* Fe1 Mn3 O8 in P6₃mc, hexagonal: HSE06 hybrid DFT magnitude of the largest Fe magnetic moment within atomic spheres 4.00 Bohr magnetons, magnitude of the largest Mn magnetic moment within atomic spheres 2.65 Bohr magnetons, magnitude of the largest O magnetic moment within atomic spheres 0.20 Bohr magnetons
* MnF2·2H2O in C2/m: HSE06 hybrid DFT magnitude of the largest Mn magnetic moment within atomic spheres 4.28 Bohr magnetons
* Cu2 F6 Sr1 in C2/m, monoclinic: HSE06 hybrid DFT magnitude of the largest Cu magnetic moment within atomic spheres 0.82 Bohr magnetons
* O4 Ru1 Sb1 in I4₁md, tetragonal: HSE06 hybrid DFT magnitude of the largest Ru magnetic moment within atomic spheres 0.62 Bohr magnetons
* F6 Ga1 Rb1 V1 in P312, trigonal: HSE06 hybrid DFT magnitude of the largest V magnetic moment within atomic spheres 2.29 Bohr magnetons
* F3 In1 V1 in Pm3̄m, cubic: HSE06 hybrid DFT magnitude of the largest V magnetic moment within atomic spheres 2.28 Bohr magnetons
* Co1 H10 N4 O8 S2 in P1̄, triclinic: HSE06 hybrid DFT magnitude of the largest Co magnetic moment within atomic spheres 2.65 Bohr magnetons
* Co2 F16 Sr5 in Ccce, orthorhombic: HSE06 hybrid DFT magnitude of the largest Co magnetic moment within atomic spheres 3.21 Bohr magnetons, magnitude of the largest F magnetic moment within atomic spheres 0.11 Bohr magnetons